Computed values

Task: estimate the DFT (r2SCAN) result for hexagonal Li1 Sn1 Tm1 (space group P6₃mc).
Answer: shear modulus 47.9 GPa, Young's modulus 113 GPa, Poisson ratio 0.18, density 7.33 g/cm³, hydrostatic bulk modulus 59.3 GPa and universal anisotropy index 0.09

Task: estimate the MACE-MPA-0 (machine-learned potential) result for TaWCo3Al3 (space group Pmm2).
Answer: formation energy -0.16 eV/atom

Task: estimate the DFT (r2SCAN) result for Ta2Nb3Au (space group P4/mmm).
Answer: bulk modulus 191 GPa

Task: estimate the hybrid DFT (HSE06) result for monoclinic Cl1 Cs1 Fe3 Na2 O14 P4 (space group C2/c).
Answer: sizes of the largest moments within atomic spheres (Fe) 3.46 μB